1. L12 ZrIr3, P = 2 GPa: PBEsol elastic stiffness constant C44 226.1 GPa, Poisson's ratio (Voigt–Reuss–Hill average) 0.268, vL (polycrystal) 5.415 km s⁻¹, isotropic aggregate VS 3.050 km s⁻¹, Debye characteristic temperature from elastic data 408.5 K
2. HfZrC2 (space group P4/mmm): PET-OMAD-S (machine-learned potential) elastic stiffness constant C44 115.0 GPa, Poisson's ratio (Voigt–Reuss–Hill average) 0.231, vL (polycrystal) 6.563 km s⁻¹, isotropic aggregate VS 3.883 km s⁻¹, Debye characteristic temperature from elastic data 552.0 K
3. Ti5Co7 (space group P-3m1): SevenNet-l3i5 (machine-learned potential) elastic stiffness constant C44 29.51 GPa, Poisson's ratio (Voigt–Reuss–Hill average) 0.382, vL (polycrystal) 6.037 km s⁻¹, isotropic aggregate VS 2.638 km s⁻¹, Debye characteristic temperature from elastic data 380.5 K
4. Sn-Ni compound SnNi5 (space group No. 189): PET-OMat-S (machine-learned potential) elastic stiffness constant C44 51.65 GPa, Poisson's ratio (Voigt–Reuss–Hill average) 0.352, vL (polycrystal) 5.180 km s⁻¹, isotropic aggregate VS 2.473 km s⁻¹, Debye characteristic temperature from elastic data 359.7 K
5. Fe-Ni compound FeNi4 (space group No. 87): MEAM (force field) elastic stiffness constant C44 114.5 GPa, Poisson's ratio (Voigt–Reuss–Hill average) 0.300, vL (polycrystal) 5.824 km s⁻¹, isotropic aggregate VS 3.115 km s⁻¹, Debye characteristic temperature from elastic data 463.0 K
6. TaRh3 (space group I4/mmm): MACE-MPA-0 (machine-learned potential) elastic stiffness constant C44 159.5 GPa, Poisson's ratio (Voigt–Reuss–Hill average) 0.294, vL (polycrystal) 5.638 km s⁻¹, isotropic aggregate VS 3.044 km s⁻¹, Debye characteristic temperature from elastic data 411.3 K
7. In2CO (space group P-4m2): PET-OMat-S (machine-learned potential) elastic stiffness constant C44 65.72 GPa, Poisson's ratio (Voigt–Reuss–Hill average) 0.286, vL (polycrystal) 4.999 km s⁻¹, isotropic aggregate VS 2.737 km s⁻¹, Debye characteristic temperature from elastic data 354.8 K
8. Cd2 Po1 Se1 (space group No. 122): PBEsol elastic stiffness constant C44 17.96 GPa, frequency of the highest optical mode at Γ in the computed cell 178.8 cm⁻¹, Poisson's ratio (Voigt–Reuss–Hill average) 0.366, vL (polycrystal) 3.025 km s⁻¹, isotropic aggregate VS 1.391 km s⁻¹, Debye characteristic temperature from elastic data 146.3 K
9. Li-Zr-Rh-Sn compound LiZrRhSn (space group No. 216): PBEsol elastic stiffness constant C44 95.15 GPa, Poisson's ratio (Voigt–Reuss–Hill average) 0.276, vL (polycrystal) 5.359 km s⁻¹, isotropic aggregate VS 2.983 km s⁻¹, Debye characteristic temperature from elastic data 389.5 K
10. Mo-Co-Cu compound Mo3Co2Cu3 (space group No. 155): MACE-MPA-0 (machine-learned potential) elastic stiffness constant C44 85.96 GPa, Poisson's ratio (Voigt–Reuss–Hill average) 0.364, vL (polycrystal) 5.778 km s⁻¹, isotropic aggregate VS 2.669 km s⁻¹, Debye characteristic temperature from elastic data 377.8 K
11. As4 Cd1 Si2 Zn1 (space group No. 82): MACE-MPA-0 (machine-learned potential) elastic stiffness constant C44 35.99 GPa, Poisson's ratio (Voigt–Reuss–Hill average) 0.329, vL (polycrystal) 4.688 km s⁻¹, isotropic aggregate VS 2.369 km s⁻¹, Debye characteristic temperature from elastic data 275.6 K
12. C2 N2 Nb3 Zr1 (space group No. 123): PET-OMat-S (machine-learned potential) elastic stiffness constant C44 129.4 GPa, Poisson's ratio (Voigt–Reuss–Hill average) 0.259, vL (polycrystal) 7.944 km s⁻¹, isotropic aggregate VS 4.530 km s⁻¹, Debye characteristic temperature from elastic data 662.7 K
13. sodium uranium fluoride (Na2UF6) (space group No. 150): PBEsol elastic stiffness constant C44 24.13 GPa, largest atomic spin magnetic moment 1.661 Bohr magnetons, Poisson's ratio (Voigt–Reuss–Hill average) 0.296, vL (polycrystal) 3.876 km s⁻¹, isotropic aggregate VS 2.087 km s⁻¹, Debye characteristic temperature from elastic data 297.3 K
14. Fe-Pt-Pd-Cu compound FePtPdCu (space group No. 119): EAM (force field) elastic stiffness constant C44 88.09 GPa, Poisson's ratio (Voigt–Reuss–Hill average) 0.375, vL (polycrystal) 4.288 km s⁻¹, isotropic aggregate VS 1.918 km s⁻¹, Debye characteristic temperature from elastic data 274.2 K
15. Sc-Cu-Ga compound ScCu2Ga3 (space group No. 191): PET-OMAD-S (machine-learned potential) elastic stiffness constant C44 49.38 GPa, frequency of the highest optical mode at Γ in the computed cell 296.9 cm⁻¹, Poisson's ratio (Voigt–Reuss–Hill average) 0.270, vL (polycrystal) 4.944 km s⁻¹, isotropic aggregate VS 2.775 km s⁻¹, Debye characteristic temperature from elastic data 371.3 K
16. As4 Ga1 In6 P3 (space group No. 160): PET-OMat-S (machine-learned potential) elastic stiffness constant C44 25.32 GPa, Poisson's ratio (Voigt–Reuss–Hill average) 0.272, empirically predicted hardness HV 4.343 GPa, vL (polycrystal) 4.292 km s⁻¹, isotropic aggregate VS 2.403 km s⁻¹, Debye characteristic temperature from elastic data 264.1 K
17. half-Heusler ZrPdGe (space group No. 216): PBEsol elastic stiffness constant C44 74.96 GPa, Poisson's ratio (Voigt–Reuss–Hill average) 0.320, vL (polycrystal) 5.307 km s⁻¹, isotropic aggregate VS 2.728 km s⁻¹, Debye characteristic temperature from elastic data 341.8 K